Computed values

Within r2SCAN, Sm2Bi2Ti3O12 [I4/mmm] is found to have a Bader partial charge averaged over Sm sites of 2.23 e, a Bader partial charge averaged over Bi sites of 1.98 e, a Bader partial charge averaged over Ti sites of 2.33 e and a Bader partial charge averaged over O sites of -1.28 e.

C12H4Cl3O5S5 [P-1] was studied in r²SCAN+rVV10, where its Bader partial charge averaged over C sites equals 0.08 e, its Bader partial charge averaged over H sites equals 0.19 e, its Bader partial charge averaged over O sites equals -1.29 e, its Bader partial charge averaged over S sites equals 1.04 e and its Bader partial charge averaged over Cl sites equals -0.14 e.

Within r²SCAN+rVV10, C8H2ClIN2S2Se2 [Pc] is found to have a Bader partial charge averaged over Cl sites of -0.19 e.

Within r2SCAN, ordered Zr0.5Ti0.5 [Amm2] is found to have a Bader partial charge averaged over Zr sites of -0.05 e and a Bader partial charge averaged over Ti sites of 0.05 e.

BaNi3Cu2 [P6/mmm] was studied in r2SCAN, where its Bader partial charge averaged over Ba sites equals 1.14 e, its Bader partial charge averaged over Ni sites equals -0.26 e and its Bader partial charge averaged over Cu sites equals -0.18 e.

Within r²SCAN+U, BaLaCrTiO6 [Pmma] is found to have a Bader partial charge averaged over Ba sites of 1.57 e, a Bader partial charge averaged over La sites of 2.17 e, a Bader partial charge averaged over Cr sites of 1.87 e, a Bader partial charge averaged over Ti sites of 2.36 e and a Bader partial charge averaged over O sites of -1.33 e.

Tl2Pb3CeSe6 [C2/m] was studied in r²SCAN+rVV10, where its Bader partial charge averaged over Tl sites equals 0.52 e, its Bader partial charge averaged over Pb sites equals 0.95 e, its Bader partial charge averaged over Ce sites equals 1.82 e and its Bader partial charge averaged over Se sites equals -0.95 e.

Within r2SCAN, Ca3Pd2Zn4 [C2/m] is found to have a Bader partial charge averaged over Ca sites of 1.37 e, a Bader partial charge averaged over Pd sites of -1.20 e and a Bader partial charge averaged over Zn sites of -0.43 e.

Ta4MoC4 [I4/m] was studied in r2SCAN, where its Bader partial charge averaged over Ta sites equals 1.78 e, its Bader partial charge averaged over Mo sites equals 0.67 e and its Bader partial charge averaged over C sites equals -1.95 e.

Within r²SCAN+rVV10, Al(OH)2Cl·2H2O [C2/c] is found to have a Bader partial charge averaged over Al sites of 2.61 e, a Bader partial charge averaged over O sites of -1.40 e, a Bader partial charge averaged over H sites of 0.62 e and a Bader partial charge averaged over Cl sites of -0.75 e.

Within r2SCAN, CaY2Ge4O12 [Cmme] is found to have a Bader partial charge averaged over Ca sites of 1.64 e, a Bader partial charge averaged over Y sites of 2.32 e, a Bader partial charge averaged over Ge sites of 2.48 e and a Bader partial charge averaged over O sites of -1.35 e.

Within r²SCAN+rVV10, Na2YCl5 [Cmcm] is found to have a Bader partial charge averaged over Na sites of 0.89 e, a Bader partial charge averaged over Y sites of 2.19 e and a Bader partial charge averaged over Cl sites of -0.79 e.

Ca2AgCoF8 [Cmmm] was studied in r²SCAN+U, where its Bader partial charge averaged over Ag sites equals 1.05 e, its Bader partial charge averaged over Ca sites equals 1.69 e, its Bader partial charge averaged over Co sites equals 1.81 e and its Bader partial charge averaged over F sites equals -0.78 e.

Y2Ni3GaSi4 [P-4m2] was studied in r2SCAN, where its Bader partial charge averaged over Y sites equals 1.70 e, its Bader partial charge averaged over Ni sites equals -0.87 e, its Bader partial charge averaged over Ga sites equals 0.01 e and its Bader partial charge averaged over Si sites equals -0.20 e.

Within r²SCAN+rVV10, Cu2ScSb2O4Se2 [I4/mmm] is found to have a Bader partial charge averaged over Cu sites of 0.40 e, a Bader partial charge averaged over Sc sites of 2.15 e, a Bader partial charge averaged over Sb sites of 1.88 e, a Bader partial charge averaged over O sites of -1.33 e and a Bader partial charge averaged over Se sites of -0.68 e.

LaRh2Bi [Pnma] was studied in r2SCAN, where its Bader partial charge averaged over La sites equals 1.44 e, its Bader partial charge averaged over Rh sites equals -0.67 e and its Bader partial charge averaged over Bi sites equals -0.11 e.